Calculated properties

Formula & Space group & Method & Remark & Result \\
\hline
NbNiCuIn & F-43m & SCAN+rVV10 & - & cell volume (16 atoms) 233.3 Å³ \\
Be$_3$Mn & Pm$\bar{3}$m, No. 221 & MACE-MPA-0 (machine-learned potential) & - & volume of the conventional unit cell (Z = 1) 33.15 Å³ \\
(C$_2$HN$_3$Cl$_2$)(Cl$_2$) & P$\bar{1}$, No. 2 & r2SCAN+D3 & - & cell volume (20 atoms) 346.6 Å³ \\
orthorhombic Mg₂LiCuV₂O₈ & Amm2 & r²SCAN & - & unit cell volume 303.4 Å³; number of formula units Z 2 \\
RuBi2 & C2/m & HSE06 & - & unit cell volume 303.8 Å³; number of atoms in the cell 12 \\
Re$_3$B & Cmcm, No. 63 & PET-OMat-S (machine-learned potential) & - & unit-cell volume 201.4 Å³; number of formula units Z 4 \\
MgPdAg & P6$_3$/mmc, No. 194 & r²SCAN & - & cell volume (Z = 2) 98.64 Å³ \\
Mo$_2$MnB$_2$ & P4/mbm, No. 127 & GGA-PBEsol & not the ground state & unit cell volume (10 atoms) 103.6 Å³ \\